Q: What does r2SCAN+U give for HgNiGe2O6 in No. 15?
A: The atomic volume is 12 Å³/atom.

Q: What does DFT-r2SCAN give for Ni12Pd2Si7 in No. 174?
A: The real dielectric function ε1(633 nm) is 0.20 and the absorptive part ε2 of the complex permittivity for 633 nm light is 20.